Compound  Theory  Remark  Result
amorphous titanium bismuth germanium oxide (Bi/(Ti+Bi+Ge) = 0.45, Ge/(Ti+Bi+Ge) = 0.05)  r²SCAN+rVV10  a learned potential made the glass; this method failed its lab check; its conductivities tend to be low  κAF(600 K) 0.869 W/(m·K)
amorphous Ti-Te-O (cation ratio Ti:Te = 85:15)  r²SCAN+rVV10  a learned potential made the glass; this method failed its lab check; its conductivities tend to be low  κAF(600 K) 1.22 W/(m·K)
amorphous Si69P21Al10 oxide  r²SCAN+rVV10  a learned potential made the glass; this method failed its lab check; its conductivities tend to be low  κAF(600 K) 1.09 W/(m·K)
amorphous silicon lanthanum magnesium potassium oxide (La/(Si+La+Mg+K) = 0.3, Mg/(Si+La+Mg+K) = 0.08, K/(Si+La+Mg+K) = 0.06)  r²SCAN+rVV10  a learned potential made the glass; this method failed its lab check; its conductivities tend to be low  κAF(100 K) 0.351 W/(m·K); κAF(150 K) 0.461 W/(m·K); κAF(200 K) 0.536 W/(m·K); κAF(250 K) 0.589 W/(m·K); κAF(400 K) 0.683 W/(m·K); κAF(500 K) 0.716 W/(m·K)
amorphous zirconium lanthanum silicon aluminum oxide (La/(Zr+La+Si+Al) = 0.26, Si/(Zr+La+Si+Al) = 0.26, Al/(Zr+La+Si+Al) = 0.12)  r²SCAN+rVV10  a learned potential made the glass; this method failed its lab check; its conductivities tend to be low  κAF(100 K) 0.395 W/(m·K); κAF(150 K) 0.544 W/(m·K); κAF(200 K) 0.649 W/(m·K); κAF(250 K) 0.724 W/(m·K); κAF(400 K) 0.845 W/(m·K); κAF(500 K) 0.883 W/(m·K)
amorphous Sb55Ge8S37  r²SCAN+rVV10  a learned potential made the glass; this method failed its lab check; its conductivities tend to be low  κAF(100 K) 0.143 W/(m·K); κAF(150 K) 0.153 W/(m·K); κAF(200 K) 0.157 W/(m·K); κAF(250 K) 0.159 W/(m·K); κAF(400 K) 0.161 W/(m·K); κAF(500 K) 0.162 W/(m·K)
amorphous Ge–Sb–Te (18 at.% Ge, 19 at.% Sb and 63 at.% Te)  r²SCAN+rVV10  a learned potential made the glass; this method failed its lab check; its conductivities tend to be low  κAF(100 K) 0.143 W/(m·K); κAF(150 K) 0.148 W/(m·K); κAF(200 K) 0.151 W/(m·K); κAF(250 K) 0.152 W/(m·K); κAF(400 K) 0.153 W/(m·K); κAF(500 K) 0.153 W/(m·K)
amorphous aluminum silicon oxide (Si/(Al+Si) = 0.43)  r²SCAN+rVV10  a learned potential made the glass; this method failed its lab check; its conductivities tend to be low  κAF(600 K) 1.33 W/(m·K)
amorphous hafnium zirconium tantalum silicon oxide (Zr/(Hf+Zr+Ta+Si) = 0.23, Ta/(Hf+Zr+Ta+Si) = 0.15, Si/(Hf+Zr+Ta+Si) = 0.05)  r²SCAN+rVV10  a learned potential made the glass; this method failed its lab check; its conductivities tend to be low  κAF(600 K) 1.00 W/(m·K)
amorphous Ge–Te–Se–S (18 at.% Ge, 27 at.% Te, 29 at.% Se and 26 at.% S)  r²SCAN+rVV10  a learned potential made the glass; this method failed its lab check; its conductivities tend to be low  κAF(100 K) 0.124 W/(m·K); κAF(150 K) 0.130 W/(m·K); κAF(200 K) 0.133 W/(m·K); κAF(250 K) 0.135 W/(m·K); κAF(400 K) 0.137 W/(m·K); κAF(500 K) 0.137 W/(m·K)
amorphous Ge44Sb21S23Se12  r²SCAN+rVV10  a learned potential made the glass; this method failed its lab check; its conductivities tend to be low  κAF(600 K) 0.207 W/(m·K)
amorphous aluminum zirconium lanthanum oxide (Zr/(Al+Zr+La) = 0.31, La/(Al+Zr+La) = 0.21)  r²SCAN+rVV10  a learned potential made the glass; this method failed its lab check; its conductivities tend to be low  κAF(600 K) 1.09 W/(m·K)
amorphous In–Se (19 at.% In and 81 at.% Se)  r²SCAN+rVV10  a learned potential made the glass; this method failed its lab check; its conductivities tend to be low  κAF(100 K) 0.142 W/(m·K); κAF(150 K) 0.149 W/(m·K); κAF(200 K) 0.152 W/(m·K); κAF(250 K) 0.154 W/(m·K); κAF(400 K) 0.156 W/(m·K); κAF(500 K) 0.156 W/(m·K)
amorphous tantalum hafnium silicon oxide (Hf/(Ta+Hf+Si) = 0.13, Si/(Ta+Hf+Si) = 0.07)  r²SCAN+rVV10  a learned potential made the glass; this method failed its lab check; its conductivities tend to be low  κAF(600 K) 0.794 W/(m·K)
amorphous Ge–Se–S (36 at.% Ge, 42 at.% Se and 22 at.% S)  r²SCAN+rVV10  a learned potential made the glass; this method failed its lab check; its conductivities tend to be low  κAF(600 K) 0.168 W/(m·K)
amorphous hafnium yttrium titanium oxide (Y/(Hf+Y+Ti) = 0.11, Ti/(Hf+Y+Ti) = 0.09)  r²SCAN+rVV10  a learned potential made the glass; this method failed its lab check; its conductivities tend to be low  κAF(100 K) 0.412 W/(m·K); κAF(150 K) 0.571 W/(m·K); κAF(200 K) 0.693 W/(m·K); κAF(250 K) 0.782 W/(m·K); κAF(400 K) 0.925 W/(m·K); κAF(500 K) 0.970 W/(m·K)
amorphous zirconium bismuth oxide (Bi/(Zr+Bi) = 0.49)  r²SCAN+rVV10  a learned potential made the glass; this method failed its lab check; its conductivities tend to be low  κAF(600 K) 0.755 W/(m·K)
amorphous Si-Ti-O (cation ratio Si:Ti = 93:7)  r²SCAN+rVV10  a learned potential made the glass; the cells have voids; this method failed its lab check; its conductivities tend to be low  κAF(600 K) 1.11 W/(m·K)
amorphous Sb–S (27 at.% Sb and 73 at.% S)  r²SCAN+rVV10  a learned potential made the glass; this method failed its lab check; its conductivities tend to be low  κAF(100 K) 0.146 W/(m·K); κAF(150 K) 0.160 W/(m·K); κAF(200 K) 0.167 W/(m·K); κAF(250 K) 0.170 W/(m·K); κAF(400 K) 0.175 W/(m·K); κAF(500 K) 0.176 W/(m·K)
amorphous SiSrLaON (24.3 at.% Si, 9.9 at.% Sr, 7 at.% La, 38.9 at.% O and 20 at.% N)  r²SCAN+rVV10  a learned potential made the glass; this method failed its lab check; its conductivities tend to be low  κAF(100 K) 0.344 W/(m·K); κAF(150 K) 0.458 W/(m·K); κAF(200 K) 0.537 W/(m·K); κAF(250 K) 0.595 W/(m·K); κAF(400 K) 0.696 W/(m·K); κAF(500 K) 0.731 W/(m·K)
amorphous silicon magnesium oxide (Mg/(Si+Mg) = 0.13)  r²SCAN+rVV10  a learned potential made the glass; the cells have voids; this method failed its lab check; its conductivities tend to be low  κAF(100 K) 0.452 W/(m·K); κAF(150 K) 0.630 W/(m·K); κAF(200 K) 0.754 W/(m·K); κAF(250 K) 0.843 W/(m·K); κAF(400 K) 1.00 W/(m·K); κAF(500 K) 1.06 W/(m·K)
amorphous ZrO2  r²SCAN+rVV10  a learned potential made the glass; this method failed its lab check; its conductivities tend to be low  κAF(600 K) 1.25 W/(m·K)